First-principles data

Y3Si5 (space group Fdd2) by r2SCAN meta-GGA => phonon energy below which half of the resistivity at 77 K lies 17 meV
MgAu<sub>2</sub>Ga (space group P6<sub>3</sub>/mmc, No. 194) by r2SCAN meta-GGA => phonon energy below which half of the resistivity at 77 K lies 8.2 meV
SrIrGe<sub>3</sub> (space group I4mm, No. 107) by r2SCAN meta-GGA => phonon energy below which half of the resistivity at 77 K lies 13 meV
Hf<sub>4</sub>AlSnC<sub>2</sub> (space group P-6m2, No. 187) by PBEsol + spin-orbit coupling => phonon energy below which half of the resistivity at 77 K lies 16 meV
TiIrPtZn (space group I-4m2, No. 119) by PBEsol + spin-orbit coupling => phonon energy below which half of the resistivity at 77 K lies 13 meV
BaSc<sub>2</sub>Sb<sub>2</sub>O (space group P4/mmm, No. 123) by r2SCAN meta-GGA => phonon energy below which half of the resistivity at 77 K lies 14 meV
Mg<sub>2</sub>Pt<sub>5</sub>B (space group I4mm, No. 107) by r2SCAN meta-GGA => phonon energy below which half of the resistivity at 77 K lies 9.2 meV
MnP-type PdSi (space group Pnma) by r2SCAN meta-GGA => phonon energy below which half of the resistivity at 77 K lies 13 meV